According to r2SCAN, orthorhombic B7 W1 Y3(010) surface (Cmcm) (2 B termination above 2 Y and, on the other side, 2 B termination above Y) has an average surface energy of 1.92 J/m² and a half the trace of the mean surface stress tensor (tensile positive) of 2.9 N/m.
According to r2SCAN, rhombohedral In3 Sc4 (R-3) has an elastic stiffness constant C11 of 134 GPa, an elastic stiffness constant C12 of 48.4 GPa, an elastic stiffness constant C13 of 34.5 GPa, an elastic stiffness constant C33 of 135 GPa, an elastic stiffness constant C44 of 27.3 GPa and an elastic stiffness constant C14 of -10.6 GPa.
At the r2SCAN+U shifted to the HSE06 gap level, CsCeTa2O7 (P4/mmm) shows a RI (long-wavelength limit) of 1.94, a high-frequency dielectric constant of 3.77, a refractive index n (λ = 589 nm) of 1.98, a double refraction at long wavelengths of 0.055, a birefringence value (Δn) at λ = 589 nm of 0.057 and a V-number of 35.
At the rVV10 level, Hf2TaNbS8 (P3m1) shows a lowest zone-centre optic mode frequency (negative when imaginary) of 17.94 cm^-1.
According to optB88-vdW, Sb on the Si site in orthorhombic Ir2 Si1 (Pnma) (1 in every 8 substituted) (remark: doubtful: it includes the strain energy of another functional's geometry) has a substitution energy of 2.42 eV.
According to rigid-ion Morse (force field), rhombohedral ordered Sr₀.₅Ca₀.₅O (R-3m) has a volume per atom of 15.2 Å^3/atom.
According to r2SCAN, tetragonal N1 Sc2 Zn1 Zr1 (P4/mmm) has a bulk modulus of 126 GPa.
At the r2SCAN+rVV10 level, triclinic C₁₀H₁₃NO₂S (P-1) shows an elastic stiffness constant C24 of -0.9 GPa, an elastic stiffness constant C25 of 4.1 GPa, an elastic stiffness constant C26 of 0.1 GPa, an elastic stiffness constant C34 of -1.1 GPa, an elastic stiffness constant C35 of -3.3 GPa and an elastic stiffness constant C36 of -1.6 GPa.
According to HSE06 + spin-orbit coupling, hole-type charge carriers in orthorhombic I1 O5 Rb3 (Cmcm) (remark: The holes are so heavy that they may hop rather than move in bands, which the calculation assumes) has a S (900 K, doping 1e+18 cm⁻³) of 840 uV/K, a S (900 K, doping 1e+19 cm⁻³) of 642 uV/K, a S (900 K, doping 1e+20 cm⁻³) of 444 uV/K and a S (900 K, doping 1e+21 cm⁻³) of 244 uV/K.
At the r2SCAN+U level, monoclinic Ag3 Ni3 O8 Pt1 (C2/m) (remark: metallic, and in good metals electrons carry most of the heat) shows a Pugh's ratio B/G of 4.11, a longitudinal sound velocity of 4.67 km s⁻¹, a shear wave velocity of 2.00 km s⁻¹, an average sound velocity of 2.26 km s⁻¹, a Debye temperature (ΘD) of 289 K and a minimum lattice thermal conductivity of 0.89 W/m-K.
According to HSE06 + spin-orbit coupling, n-type conduction in monoclinic Mg(NO₃)₂·2H₂O (P2₁/c) has a S (300 K, doping 1e+18 cm⁻³) of -683 uV/K, a S (300 K, doping 1e+19 cm⁻³) of -485 uV/K, a S (300 K, doping 1e+20 cm⁻³) of -290 uV/K and a S (300 K, doping 1e+21 cm⁻³) of -116 uV/K.
According to r2SCAN, orthorhombic Cs2 F7 Pu2 (Cmmm) has a μ_Pu of 4.81 Bohr magnetons.